{"compound": "half-Heusler RhTiSb", "method": "r²SCAN", "remark": "signs depend on the cell's orientation", "piezoelectric modulus e14 [C/m2]": -0.91}
{"compound": "IrSc₂O₆", "space_group": "P4₂/mnm", "system": "neutral fluorine in an interstitial position, supercell of 36 atoms", "method": "r²SCAN", "D(E) averaged from about 0.4 eV below to about 0.4 eV above EF [states/eV per atom]": 0.560}
{"compound": "Cu₃Sr₂O₄I₂", "space_group": "I4/mmm", "method": "r²SCAN", "nearest-neighbour Cu–O distance [angstrom]": 1.95, "nearest-neighbour Sr–O distance [angstrom]": 2.61, "nearest-neighbour Sr–I distance [angstrom]": 3.35}
{"compound": "Ag₂ZnSnS₄(001) [I4̄2m] deposited on Cu₃VSe₄(100) [P4̄3m]", "method": "r²SCAN+rVV10", "minimum distance across the interface d_min [angstrom]": 2.30}